## rhombohedral Ge₅SiN₈ (R3̄m, No. 166)
r2SCAN results
remark: doubtful
lattice thermal conductivity along the c axis at 300 K: 50.99 W/(m K)